First-principles data

r2SCAN+U run on CoO in P63/mmc finished: calculated density = 6.40 g/cm3, E_compound − E_competing phases = 106 meV atom⁻¹ [lab value: CoO (fcc, Fm-3m): density 6.45 g/cm³]
r2SCAN+U run on CrZrF6 in I4/mmm finished: calculated density = 3.06 g/cm3, E_compound − E_competing phases = 37 meV atom⁻¹
DFT-r2SCAN run on UNpCo2 in P213 finished: calculated density = 16.06 g/cm3, E_compound − E_competing phases = 38 meV atom⁻¹, cohesive energy (E_coh) = 4.87 eV atom⁻¹, density of states at the Fermi level = 1.09 per eV per atom
DFT-r2SCAN run on YNiSi2 in Cmcm finished: calculated density = 5.16 g/cm3, E_compound − E_competing phases = 181 meV atom⁻¹, cohesive energy (E_coh) = 5.22 eV atom⁻¹, density of states at the Fermi level = 0.37 per eV per atom
DFT-r2SCAN run on RbOH·H2O in Cmc21 finished: calculated density = 2.91 g/cm3, E_compound − E_competing phases = -24 meV atom⁻¹, cohesive energy (E_coh) = 3.53 eV atom⁻¹
r2SCAN+U run on CsO2 in Pnma finished: calculated density = 3.86 g/cm3 [lab value: CsO2 (tetragonal, I4/mmm): density 3.8 g/cm³]
DFT-r2SCAN run on Ti2SiO6 in P-1 finished: calculated density = 3.76 g/cm3, E_compound − E_competing phases = 56 meV atom⁻¹, cohesive energy (E_coh) = 6.62 eV atom⁻¹
r2SCAN+rVV10 run on SrGeO3 in P-1 finished: calculated density = 4.31 g/cm3, E_compound − E_competing phases = 35 meV atom⁻¹, cohesive energy (E_coh) = 5.45 eV atom⁻¹ [lab value: SrGeO3 (triclinic, P-1): density 4.47 g/cm³ (direct density measurement)]
r2SCAN+U run on KFeO2 in I-42d finished: calculated density = 3.35 g/cm3
DFT-r2SCAN run on elpasolite Cs2NaScF6 in Fm-3m finished: calculated density = 4.33 g/cm3, E_compound − E_competing phases = -49 meV atom⁻¹, cohesive energy (E_coh) = 4.76 eV atom⁻¹
r2SCAN+U+rVV10 run on NiCoCl4 in Imma finished: calculated density = 3.54 g/cm3, E_compound − E_competing phases = 6 meV atom⁻¹
DFT-r2SCAN run on Mo3NiC4 in Immm finished: calculated density = 8.46 g/cm3, E_compound − E_competing phases = 384 meV atom⁻¹, cohesive energy (E_coh) = 6.24 eV atom⁻¹, density of states at the Fermi level = 0.43 per eV per atom
DFT-r2SCAN run on HfIr2Pt in P4/mmm finished: calculated density = 20.36 g/cm3, E_compound − E_competing phases = 4 meV atom⁻¹, density of states at the Fermi level = 0.39 per eV per atom
DFT-r2SCAN run on Be3SeS2 in P3m1 finished: calculated density = 3.07 g/cm3, E_compound − E_competing phases = 17 meV atom⁻¹, cohesive energy (E_coh) = 4.42 eV atom⁻¹
DFT-r2SCAN run on Tc5ZnGa3Si6 in P-1 finished: calculated density = 7.78 g/cm3, cohesive energy (E_coh) = 5.08 eV atom⁻¹
DFT-r2SCAN run on Li2IrSi in F-43m finished: calculated density = 8.02 g/cm3, cohesive energy (E_coh) = 4.29 eV atom⁻¹, density of states at the Fermi level = 0.31 per eV per atom
r2SCAN+rVV10 run on Li3EuBe2Ge2 in R-3m finished: calculated density = 4.27 g/cm3, cohesive energy (E_coh) = 3.24 eV atom⁻¹, density of states at the Fermi level = 0.336 per eV per atom
DFT-PBE run on YGa in I41/amd finished: calculated density = 5.47 g/cm3, E_compound − E_competing phases = 8 meV atom⁻¹, cohesive energy (E_coh) = 4.07 eV atom⁻¹, density of states at the Fermi level = 1.02 per eV per atom
DFT-PBE run on Eu2H2Se in P-3m1 finished: calculated density = 6.36 g/cm3, E_compound − E_competing phases = 24 meV atom⁻¹, cohesive energy (E_coh) = 3.35 eV atom⁻¹, density of states at the Fermi level = 0.76 per eV per atom
rev-vdW-DF2 run on Hg3TeF6 in P1 finished: calculated density = 6.94 g/cm3
r2SCAN+rVV10 run on Cu3SeS5 in P2/m finished: calculated density = 4.75 g/cm3, E_compound − E_competing phases = 13 meV atom⁻¹, cohesive energy (E_coh) = 3.58 eV atom⁻¹, density of states at the Fermi level = 0.42 per eV per atom
r2SCAN+D4 run on P4S6 in P21/m finished: calculated density = 2.20 g/cm3, E_compound − E_competing phases = 15 meV atom⁻¹
DFT-PBE run on Sc2NiSi in P21/m finished: calculated density = 4.16 g/cm3, E_compound − E_competing phases = 33 meV atom⁻¹, cohesive energy (E_coh) = 5.08 eV atom⁻¹, density of states at the Fermi level = 0.30 per eV per atom
DFT-r2SCAN run on AgPbF6 in P-1 finished: calculated density = 5.81 g/cm3, E_compound − E_competing phases = 2 meV atom⁻¹, cohesive energy (E_coh) = 3.15 eV atom⁻¹